First-principles data

| Crystal | Space group | Method | Result |
|---|---|---|---|
| Pb3Sn2SeTe4 | Imm2 | GGA-PBEsol | cell volume V (20 atoms) 629.7 Å³; volume per atom 31.48 Å³ |
| LaScO3 | P3m1 | GGA-PBE | cell volume V (5 atoms) 70.68 Å³; volume per atom 14.14 Å³ |